Simulation summary

* Ir2Pt5B [P-6m2]: DFT-r2SCAN magnetic moment 0.45 μB/formula unit
* NdGdV2O6 [P4/mmm]: DFT-PBE (remark: doubtful; another spin order may be lower) total magnetic moment per formula unit 11.82 μB
* FeCN2 [P63/mmc]: r2SCAN+rVV10 magnetic moment 0.00 μB/formula unit
* Cs2MoSe4 [I41/a]: DFT-r2SCAN total spin moment 0.00 μB per formula unit
* Pd6PH2 [Cmcm]: DFT-r2SCAN magnetic moment 0.00 μB/formula unit
* MnSeF [P3m1]: r2SCAN+rVV10 magnetic moment 4.00 μB/formula unit
* Mn4Co8ZnIn3 [Pm-3m]: DFT-r2SCAN (remark: another spin order may be lower) total magnetic moment 23.08 μB/formula unit
* Mn2Fe3Sn3 [Pmmm]: DFT-PBEsol (remark: another spin order may be lower) total spin moment per formula unit 10.65 μB
* Fe6CoNi5 [P4/mmm]: WC (remark: another spin order may be lower) total magnetic moment 19.99 μB/formula unit
* Zr2CuGe2 [C2/m]: DFT-r2SCAN total spin moment 0.00 μB/formula unit
* K3Cu2HP4O14 [P-1]: r2SCAN+U total magnetic moment per formula unit 0.00 μB
* Li2SnN2 [P-3m1]: r2SCAN+rVV10 total magnetic moment per formula unit 0.00 μB